Compound & Space group & Theory & Result \\
\hline
La₇Os₄C₉ & C2/m & r2SCAN meta-GGA & calculated band gap 0.00 eV \\
CsRb2Au3Bi2 & R-3m & GW (G0W0@r²SCAN) & calculated smallest direct gap 1.687 eV \\
Zr₂(PO₄)₂(SO₄) & Cc & r2SCAN meta-GGA & mean Bader basin volume (Zr) 10.1 Å³; mean Bader basin volume (P) 2.8 Å³; mean Bader basin volume (S) 3.4 Å³; mean Bader basin volume (O) 17.1 Å³ \\
Ag₉ZnIn₂ & P4/mmm & DFT-LDA & density of states within about 0.4 eV of the Fermi level 0.290 states/eV per atom \\